Simulation summary

r2SCAN+rVV10 with HSE06 band edges gives Nd_Cd in ordered Mg0.4Cd0.2Zn0.4Te in I-4m2, #119 (in the growth that favours it most) a formation energy in the +1 charge state with the Fermi level at the valence band maximum of 0.37 eV, a formation energy in the 0 charge state with the Fermi level at the valence band maximum of 2.40 eV, a formation energy in the -1 charge state with the Fermi level at the valence band maximum of 4.61 eV, a formation energy in the -2 charge state with the Fermi level at the valence band maximum of 7.37 eV and a formation energy in the -3 charge state with the Fermi level at the valence band maximum of 9.94 eV.
r2SCAN gives Ni8RuS8 in Fm-3m a C_abs/V of a small sphere in water (400–700 nm) of 19 μm²/μm³ and a C_abs/V of a small sphere in water (700–1350 nm) of 6.5 μm²/μm³.
r2SCAN predicts that Ba3O7Sn2 in I4/mmm, #139 has a shear elastic modulus of 69 GPa and a Young's modulus (Y) of 174 GPa.
r2SCAN gives CaGa2NiPd in I-4m2, #119 a plasma energy ħω_p of 4.70 eV, an rms band velocity at the Fermi level of 5.41 ×10⁵ m/s, a ρ0 × λ of 13.5 ×10⁻¹⁶ Ω m², a min. plasma freq. of 4.48 eV, a maximum plasma frequency of 5.11 eV and a resistivity–mean free path product along the best axis of 13.3 ×10⁻¹⁶ Ω m².
HSE06 predicts that Ba5P3H in P63/mcm has a theoretical smallest valence-to-conduction band separation at the same k-point of 1.26 eV and a theoretical SOC-corrected band gap of 1.27 eV.
r2SCAN gives La4Mg in I4/mmm, #139 a largest atom-resolved magnetic moment of 0.25 μB, a magnetic polarization J of 0.04 T, a magnitude of the spin polarisation P at the Fermi energy of 13 % and an energy of the lowest non-ferromagnetic order relative to the ferromagnetic state of 19 meV per magnetic atom.
r2SCAN gives the (100) Al2Sc2Zn surface in P4/mbm, #127 (9.8 Å film) a theoretical band gap Eg of 0.0 eV.
HSE06 predicts that the (0001) Ca3Cu2Mg2Sb4 surface in P-3m1, #164 (top layer Mg, then Sb, from the bulk band edges) has a surface ionization energy of 2.9 eV.
HSE06 gives Sc(C2H3O3N2)(OH)F in P-1, #2 a theoretical smallest valence-to-conduction band separation at the same k-point of 5.55 eV, a density ρ of 1.46 g/cm³ and an energy relative to the most stable decomposition products of 43 meV/atom.
PBEsol gives CuHg2BSe2S2 in P-4 (2 + 2 superlattice) a formation energy per atom of -0.2 eV/atom.
r2SCAN+rVV10 gives Cs4Se9Sn3Yb in R3, #146 an average Bader charge of Cs of 0.80 e, an average Bader charge of Yb of 1.59 e, an average Bader charge of Sn of 1.23 e and an average Bader charge of Se of -0.94 e.
DD-RSH-CAM predicts that In_P in Ba3In2P4 in C2/c, #15 (site 8f at 0.12 0.33 0.03) (remark: further charges may be stable) has a trap level Et − Ev (+4/+1) of 0.27 eV, a trap depth Ec − Et (+4/+1) of 1.65 eV, a trap level Et − Ev (+1/0) of 0.60 eV, a donor ionization energy (+1/0) of 1.33 eV, an acceptor ionization energy (0/−1) of 0.91 eV and a trap depth Ec − Et (0/−1) of 1.01 eV.
AM05 predicts that Pb_Ge in Cu2GeO4 in C2/c, #15 (1 in 4) has a net spin magnetization integrated over the cell of 0.001 μB and a largest single-site spin moment (m_max) of 0.024 μB.
r2SCAN predicts that SrAg12 in I4/mmm has a formation energy per atom of -0.1 eV/atom.
r2SCAN+DMFT at 600 K with a fixed double counting, paramagnetic gives Al2NiY in Cmcm, #63 a DMFT spectral gap in the paramagnetic state of 0.0 eV, a mass enhancement m*/m from DFT+DMFT of 1.00, a Sommerfeld parameter γ per f.u. in dynamical mean-field theory (DMFT) of 3.7 mJ/(mol K²), a maximum DMFT instantaneous local moment √⟨m_z²⟩ of 0.95 μB and a largest long-lived local moment along one axis in paramagnetic DMFT of 0.00 μB.
r2SCAN gives Al3RuY in Pm-3m, #221 a formation energy per atom of -0.6 eV/atom.